Simulation summary

Task: estimate the PBEsol result for fcc Cu.
Answer: cell volume V (4 atoms) 45.04 Å³

Task: estimate the r2SCAN+D3(BJ)-ATM result for Cu2ZnIn2Se5 (Cm).
Answer: cell volume V 478.3 Å³ and number of atoms in the cell 20

Task: estimate the PBEsol result for GaScInN3 (I4mm).
Answer: cell volume V (Z = 2) 134.3 Å³ and volume per atom 11.19 Å³

Q: What does SevenNet-0 (machine-learned potential) give for Ta5TiC3Si3 (Cm)?
A: The cell volume V (Z = 2) is 334.1 Å³.

Task: estimate the PBE result for CaMn2O3 (Cmmm).
Answer: cell volume V (12 atoms) 149.4 Å³

Q: What does r2SCAN give for Ra₂MoO₃F₄ (Cc, No. 9)?
A: The cell volume V is 669.6 Å³ and the number of atoms in the cell is 40.

Task: estimate the r2SCAN+D4 result for GeSiH6 (R3m).
Answer: cell volume V (hexagonal axes, 24 atoms) 316.1 Å³ and volume per atom 13.17 Å³

Task: estimate the PBE+U result for Na₆Li₂Fe₅O₁₀ (Cm, No. 8).
Answer: cell volume V (Z = 2) 642.2 Å³